DFT results

1. strontium iridium phosphide (SrIr2P2) [P3_221]: DFT-r2SCAN net magnetic moment 0.00 μB per atom
2. hexagonal rubidium manganese trichloride: r2SCAN+rVV10 net magnetic moment 0.00 μB per atom
3. Hg3Ni2Te2F6 [P-3m1]: DFT-r2SCAN net magnetic moment 0.31 μB per atom
4. CsBaSF [P4/nmm]: DFT-r2SCAN net magnetic moment 0.00 μB per atom
5. BaSrNb2O6 [P4/mmm]: DFT-r2SCAN net magnetic moment 0.00 μB per atom
6. intermetallic Rb3AuSn4 [Pmmn]: DFT-r2SCAN net magnetic moment 0.00 μB per atom
7. NiAl [P4/mmm], on the lattice of NiCu: AM05 net magnetic moment 0.00 μB per atom
8. barium silver lead sulfide (BaAg2PbS4) [I222]: DFT-r2SCAN net magnetic moment 0.00 μB per atom